{"formula": "Pb2EuI6", "sg": "R-3m, #166", "xc": "hybrid DFT (HSE06)", "calculated least direct gap [eV]": 2.21}